ZrHgS2 (space group R-3m), (11-20) surface, 7.2 Å film by HSE => surface ionization potential (IP) 5.49 eV
KScTe₂ (space group R3̄m), (101̄4)-oriented surface by r²SCAN => surface ionization potential (IP) 4.60 eV
14H-SiC (space group P3m1), (11-20) surface, ending in SiC over SiC, from the bulk band edges by HSE => surface ionization potential (IP) 6.50 eV [observed: SiC (cubic, F-43m): surface ionisation energy = 7 eV (photoemission threshold)]
NaVSi₂O₆ pyroxene, (111̄)-oriented surface, NaO-terminated, with Si beneath, from the bulk band edges by HSE => surface ionization potential (IP) 6.56 eV
Fr₂RbSb (space group P6₃/mmc), (0001)-oriented surface, thickness t = 6.0 Å by r²SCAN => surface ionization potential (IP) 1.89 eV
Ga2TeSe (space group C2/m), sheet, 3 layers by PBEsol+D3(BJ) => surface ionization potential (IP) 4.81 eV
Sr₅In₂P₆ (space group Pbam), (010)-oriented surface, P-terminated, with Sr, In and P beneath, from the bulk band edges by r2SCAN+rVV10 => surface ionization potential (IP) 3.70 eV
Cu6Zn3As4S12 (space group R3), (11-20) surface, ending in CuS over CuS and S, from the bulk band edges by HSE => surface ionization potential (IP) 5.62 eV